First-principles data

Calculations on Ba₃FeUS₆ (space group R-3c) (at 300 K) with r2SCAN+rVV10 yield an ω at 50% κph accumulation of 34 1/cm and an ω at 90% κph accumulation of 105 1/cm. Calculations on CuCoAlO₄ (space group P4₁22) (at 300 K) with r2SCAN+U yield an ω at 50% κph accumulation of 83 1/cm and an ω at 90% κph accumulation of 144 1/cm. Calculations on Ba₂Zr₃O₈ (space group C2/m) (at 300 K) with DFT-r2SCAN yield an ω at 50% κph accumulation of 50 1/cm and an ω at 90% κph accumulation of 158 1/cm. Calculations on Sc2Se3 (space group R-3m) (at 600 K) with r2SCAN+rVV10 yield an ω at 50% κph accumulation of 57 1/cm and an ω at 90% κph accumulation of 109 1/cm. With DFT-r2SCAN, we obtain for MgGaAlS₄ (space group I-4) (at 300 K) an ω at 50% κph accumulation of 55 1/cm and an ω at 90% κph accumulation of 108 1/cm. With DFT-r2SCAN, we obtain for SrSiTeO6 (space group P312) (at 300 K) an ω at 50% κph accumulation of 84 1/cm and an ω at 90% κph accumulation of 211 1/cm. With DFT-r2SCAN, we obtain for chalcopyrite ZnGeP2 (space group I-42d) (at 300 K) an ω at 50% κph accumulation of 52 1/cm and an ω at 90% κph accumulation of 106 1/cm. Calculations on CaSnO₃ (space group Pnma) (at 300 K) with DFT-r2SCAN yield an ω at 50% κph accumulation of 77 1/cm and an ω at 90% κph accumulation of 270 1/cm. With DFT-r2SCAN, we obtain for KScS₂ (space group R-3m) (at 300 K) an ω at 50% κph accumulation of 96 1/cm and an ω at 90% κph accumulation of 226 1/cm. Calculations on MnZr4(PO4)6 (space group R-3) (at 300 K) with r2SCAN+U yield an ω at 50% κph accumulation of 51 1/cm and an ω at 90% κph accumulation of 210 1/cm. Calculations on KIn(SeO₃)₂ (space group Pnma) (at 300 K) with DFT-r2SCAN yield an ω at 50% κph accumulation of 39 1/cm and an ω at 90% κph accumulation of 141 1/cm. With DFT-r2SCAN, we obtain for NbO(AsO₄) (space group P4/n) (at 600 K) an ω at 50% κph accumulation of 73 1/cm and an ω at 90% κph accumulation of 279 1/cm. Calculations on BZT (Ba₃ZnTa₂O₉) (at 300 K) with DFT-r2SCAN yield an ω at 50% κph accumulation of 77 1/cm and an ω at 90% κph accumulation of 330 1/cm. With r2SCAN+U, we obtain for Mg(VO)2(PO4)2 (space group P21/c) (at 600 K) an ω at 50% κph accumulation of 78 1/cm and an ω at 90% κph accumulation of 325 1/cm. Calculations on Na₃Mg(CO₃)(PO₄) (space group P2₁/m) (at 300 K) with DFT-r2SCAN yield an ω at 50% κph accumulation of 63 1/cm and an ω at 90% κph accumulation of 207 1/cm. Calculations on CaMnP₂O₇ (space group P-1) (at 300 K) with r2SCAN+U yield an ω at 50% κph accumulation of 69 1/cm and an ω at 90% κph accumulation of 240 1/cm.